Calculated properties

r2SCAN run on Tl₂Ge₂O₇ (space group P2₁/c, monoclinic) finished: maximum eigenvalue of the hole effective-mass tensor = 6.61 m0, splitting between the top two valence bands at the VBM = 0.27 eV, minimum splitting between the top two valence bands near the VBM = 0.08 eV, energy separation between the VBM and the opposite-spin valence band edge = 0.00 eV